Simulation summary

V₃W₃Al₂ (space group Pmm2)
functional: DFT (r2SCAN)
log-log slope of magnetic moment versus volume: 4.91
incompressibility K: 218 GPa

BiCuNiO₄ (space group Imma)
functional: r2SCAN+U
log-log slope of magnetic moment versus volume: 0.34
incompressibility K: 130 GPa